When AuPdAgIn (Pmmm) is calculated with MACE-MPA-0 (machine-learned potential), the volume of the conventional unit cell is 71.76 Å³ and the number of formula units Z is 1.
We ran r²SCAN+rVV10 on tetragonal manganese iron magnesium nitride MnFe2MgN (P4/mmm, #123) and found that its volume of the conventional unit cell is 59.85 Å³ and its number of atoms in the cell is 5.
When monoclinic ordered Cd0.5Zn0.5Se (Cm, #8) is calculated with Stillinger-Weber (force field), the volume of the conventional unit cell is 401.6 Å³ and the number of atoms in the cell is 16.
We ran r²SCAN+rVV10 on orthorhombic thallium copper tin sulfide Tl2Cu2SnS4 (Ibam, #72) and found that its volume of the conventional unit cell is 805.3 Å³, its number of formula units Z is 4 and its volume per atom is 22.37 Å³.
We ran EAM (force field) on hexagonal Cu3Al intermetallic (P63/mmc, #194) and found that its volume of the conventional unit cell (8 atoms) is 92.59 Å³.
When monoclinic Mg3Zn3S2Se4 (Cm, #8) is calculated with r²SCAN, the volume of the conventional unit cell is 559.9 Å³ and the number of atoms in the cell is 24.
When cubic AlPd3 intermetallic (Pm-3m, #221) is calculated with GGA-PBEsol, the volume of the conventional unit cell (Z = 1) is 57.05 Å³.
When trigonal Te4As3PCl4 (P3m1, #156) is calculated with PBEsol+D3, the volume of the conventional unit cell is 305.5 Å³, the number of formula units Z is 1 and the volume per atom is 25.46 Å³.
We ran r²SCAN on hexagonal Fe2BP3O12 (P63/m, #176) and found that its volume of the conventional unit cell is 416.5 Å³ and its number of atoms in the cell is 36.
We ran MACE-MPA-0 (a learned potential that was trained on PBE), at its own relaxed structure and not DFT's on CrB-type ScSi (Cmcm) and found that its volume of the conventional unit cell is 144.2 Å³, its number of formula units Z is 4 and its volume per atom is 18.02 Å³.
We ran PBE+U on monoclinic strontium cobalt zinc fluoride Sr2CoZn2F10 (C2/m, #12) and found that its volume of the conventional unit cell is 799.8 Å³ and its number of formula units Z is 4.
We ran r²SCAN on CaPtIn (Pnma) and found that its volume of the conventional unit cell is 268.3 Å³ and its number of atoms in the cell is 12.
We ran r²SCAN on orthorhombic copper zinc palladium oxide CuZnPdO4 (Imma, #74) and found that its volume of the conventional unit cell is 305.2 Å³ and its number of atoms in the cell is 28.
We ran r²SCAN+rVV10 on trigonal Sn2GeTe6 (P-3m1, #164) and found that its volume of the conventional unit cell (Z = 1) is 270.7 Å³.
When Y2AgIn2 (C2/m) is calculated with r²SCAN, the volume of the conventional unit cell (Z = 4) is 511.2 Å³.
When orthorhombic sodium barium silicide Na3Ba2Si2 (Cmmm, #65) is calculated with r²SCAN, the volume of the conventional unit cell is 507.5 Å³, the number of atoms in the cell is 14 and the volume per atom is 36.25 Å³.